DFT results

HSE06 run on orthorhombic Mo3Nb (Cmcm), constrained to the Ta3Nb lattice finished: calculated band gap E_g = 0.00 eV